Zr₆IrAs₂ (space group P6̄2m, No. 189) by r2SCAN meta-GGA => mean Bader basin volume (Zr) 17.0 Å³, mean Bader basin volume (Ir) 27.5 Å³, mean Bader basin volume (As) 25.6 Å³
Cs3Tl2InCl6 (space group C2/m) by r²SCAN+rVV10 => mean Bader basin volume (Cs) 38.9 Å³, mean Bader basin volume (Tl) 33.5 Å³, mean Bader basin volume (In) 32.7 Å³, mean Bader basin volume (Cl) 36.0 Å³
HfGe (space group Fm3̄m, No. 225) by r2SCAN meta-GGA => mean Bader basin volume (Hf) 14.7 Å³, mean Bader basin volume (Ge) 25.1 Å³
CsI₂ (space group C2/m, No. 12) by r²SCAN+rVV10 => mean Bader basin volume (Cs) 40.2 Å³, mean Bader basin volume (I) 53.8 Å³
Ba₂Al₃Si (space group Pmm2, No. 25) by r2SCAN meta-GGA => mean Bader basin volume (Ba) 30.1 Å³, mean Bader basin volume (Al) 26.2 Å³, mean Bader basin volume (Si) 40.0 Å³
K6InO4 (space group P63mc) by r2SCAN meta-GGA => mean Bader basin volume (K) 21.8 Å³, mean Bader basin volume (In) 15.3 Å³, mean Bader basin volume (O) 20.3 Å³
Rb₂NaTiOF₅ (space group I4mm, No. 107) by r2SCAN meta-GGA => mean Bader basin volume (Rb) 23.4 Å³, mean Bader basin volume (Na) 8.0 Å³, mean Bader basin volume (Ti) 6.8 Å³, mean Bader basin volume (O) 16.1 Å³, mean Bader basin volume (F) 14.8 Å³
Ba3Pt2Sn3 (space group Cmcm) by r2SCAN meta-GGA => mean Bader basin volume (Ba) 29.3 Å³, mean Bader basin volume (Pt) 30.4 Å³, mean Bader basin volume (Sn) 32.4 Å³
CsRb₃Se₂ (space group Pmc2₁, No. 26) by r²SCAN+rVV10 => mean Bader basin volume (Cs) 40.6 Å³, mean Bader basin volume (Rb) 30.6 Å³, mean Bader basin volume (Se) 50.6 Å³
Ag₅SF₂ (space group Cm, No. 8) by r2SCAN meta-GGA => mean Bader basin volume (Ag) 17.5 Å³, mean Bader basin volume (S) 19.9 Å³, mean Bader basin volume (F) 11.9 Å³
Sc₂CuZn (space group P4/mmm, No. 123) by r2SCAN meta-GGA => mean Bader basin volume (Sc) 11.9 Å³, mean Bader basin volume (Cu) 23.1 Å³, mean Bader basin volume (Zn) 24.0 Å³
ZrTi₂Ni₂Pd₂As₄ (space group Pm, No. 6) by r2SCAN meta-GGA => mean Bader basin volume (Zr) 13.5 Å³, mean Bader basin volume (Ti) 10.4 Å³, mean Bader basin volume (Ni) 12.7 Å³, mean Bader basin volume (Pd) 18.4 Å³, mean Bader basin volume (As) 20.4 Å³
A15 Cr₃Ge by r2SCAN meta-GGA => mean Bader basin volume (Cr) 11.5 Å³, mean Bader basin volume (Ge) 16.6 Å³
CuTaNbTe₄ (space group Pm, No. 6) by r2SCAN meta-GGA => mean Bader basin volume (Cu) 16.5 Å³, mean Bader basin volume (Ta) 16.1 Å³, mean Bader basin volume (Nb) 15.9 Å³, mean Bader basin volume (Te) 31.3 Å³
Eu2H2BrCl (space group P4mm) by r2SCAN meta-GGA => mean Bader basin volume (Eu) 19.7 Å³, mean Bader basin volume (H) 9.9 Å³, mean Bader basin volume (Br) 31.6 Å³, mean Bader basin volume (Cl) 27.7 Å³
RbAsS3 (space group P21) by r²SCAN+rVV10 => mean Bader basin volume (Rb) 28.2 Å³, mean Bader basin volume (As) 22.9 Å³, mean Bader basin volume (S) 28.6 Å³